Q: What does EAM (force field) give for tetragonal TaNi7 in I4/mmm?
A: The unit cell volume (16 atoms) is 182.5 Å³.

Task: estimate the DFT-r2SCAN result for monoclinic FeRuRh3 in P21/m.
Answer: unit cell volume 134.6 Å³ and number of formula units Z 2

Task: estimate the PET-OMAD-S (machine-learned potential) result for Zr2MoC2 in P4/mbm.
Answer: unit cell volume 125.9 Å³ and number of atoms in the cell 10

Q: What does DFT-r2SCAN give for NbZr3Ti2N6 in P-3m1?
A: The unit cell volume is 131.8 Å³ and the number of formula units Z is 1.

Q: What does PET-OMat-S (machine-learned potential) give for orthorhombic Ta7TiC8 in Pmmm?
A: The unit cell volume is 177.9 Å³ and the number of atoms in the cell is 16.

Task: estimate the DFT-r2SCAN result for Li2TlBiI4Br2 in P1.
Answer: unit cell volume 382.3 Å³ and number of atoms in the cell 10

Q: What does DFT-r2SCAN give for monoclinic AgRhF5 in C2/c?
A: The unit cell volume is 390.6 Å³ and the number of formula units Z is 4.

Task: estimate the B3LYP result for Cr3B4 in Immm.
Answer: unit cell volume 121.2 Å³ and number of atoms in the cell 14